Simulation summary

* TcMnBa₂O₆ (No. 186): r2SCAN total spin moment 0.00 μB per formula unit
* YNiIn2 (Cmcm): r2SCAN magnetic moment 0.00 μB/formula unit
* NiCo₂ (No. 71): r2SCAN magnetic moment 4.34 μB/formula unit
* V₂Hf₃Se₈Te₂ (No. 156): LDA (remark: another spin order may be lower) net magnetic moment 2.23 μB per formula unit
* MnPbBr₄ (No. 10): LDA (remark: another spin order may be lower) magnetic moment 5.00 μB/formula unit
* IrAl₂O₆ (No. 136): r2SCAN magnetic moment 0.00 μB/formula unit
* ScMn4Zn4Ga4 (I4/mmm): r2SCAN magnetic moment per formula unit 0.00 μB
* Be₂Ge₂As₃P (No. 5): r2SCAN+rVV10 total spin moment 0.00 μB per formula unit
* Sr₂MnO₆H₆ (No. 14): r2SCAN+U magnetic moment 0.00 μB per formula unit
* SbO2F (I4/m): r2SCAN+rVV10 total spin moment 0.00 μB/formula unit
* V₂NiBr₆ (No. 58): r2SCAN+rVV10 magnetic moment 4.00 μB per formula unit
* TiCrSi3C5 (P3m1): v2-sregTM (remark: another spin order may be lower) total magnetic moment per formula unit 2.00 μB
* perovskite KCoF3 (Pm-3m): r2SCAN+U (remark: in its own antiferromagnetic order) magnetic moment per formula unit 0.00 μB
* Mn3Co3Ge2 (Amm2): r2SCAN+rVV10 (remark: another spin order may be lower) magnetic moment 15.45 μB/formula unit
* IrMgBa₂O₆ (No. 225): r2SCAN net magnetic moment 0.00 μB per formula unit
* ZnHgMg₂Se₄ (No. 121): HSE06 magnetic moment per formula unit 0.00 μB